When SrIr2Ga2B (P4/mmm) is calculated with r2SCAN meta-GGA, the colour parameter L* is 70, the color coordinate a* is 6, the b* (CIELAB color) is 0.00 and the C* value in CIELAB color space is 6.
We ran rVV10 on triclinic BrCl2I (P-1, no. 2) and found that its V/N is 31.4 A^3/atom.
When trigonal Br6KMgY (P-31c, no. 163) is calculated with r²SCAN+rVV10, the V/N is 33.2 A^3/atom.
We ran r²SCAN+rVV10 on monoclinic Cl10H30N10PtRu2 (C2/m, no. 12) and found that its SOC-corrected cohesive energy is 3.43 eV atom⁻¹.